First-principles data

- PtGaO4 (space group I41md): r2SCAN conventional cell volume (24 atoms) 250.8 Å³
- SnCd3Te4 (space group I-42m): PBEsol conventional cell volume 588.1 Å³, number of atoms in the cell 16, volume per atom 36.76 Å³
- Ca2Ti5O12 (space group C2/m): r2SCAN conventional cell volume 478.4 Å³, number of formula units Z 2
- AlSbP2Cl2 (space group P2/m): SevenNet-l3i5 (machine-learned potential) (remark: doubtful: it relaxed to a cell whose proportions differ from the given one's by over 8%) conventional cell volume 130.0 Å³, number of atoms in the cell 6, volume per atom 21.67 Å³
- Ag2CdGeS4 (space group I-42m): LDA conventional cell volume 347.4 Å³, number of formula units Z 2
- Sr3Zr2O7 (space group Ccce): r2SCAN conventional cell volume 709.0 Å³, number of atoms in the cell 48
- Cs4Ca2Te3S (space group Cm): r2SCAN conventional cell volume 948.6 Å³, number of formula units Z 2, volume per atom 47.43 Å³
- ScNb2Si2 (space group P4/mbm): PET-MAD-S 1.6 (machine-learned potential) conventional cell volume (Z = 2) 164.7 Å³